Simulation summary

r2SCAN gives Ca4Al6S13 [No. 217] an enthalpy of formation of -1.59 eV per atom.
r2SCAN+U predicts that MgNiRhO4 [No. 74] has a compression modulus of 169 GPa.